Computed values

[r²SCAN] AuPtPdV (P4mm): net spin moment = 0.00 μ_B/atom
[OFR2] Cu5V (Cmmm): net spin moment = 0.39 μ_B/atom
[r²SCAN] Th3As4 (I-43d): net spin moment = 0.00 μ_B/atom
[r²SCAN] AgRh31Mg32Si32 (Cm): net spin moment = 0.00 μ_B/atom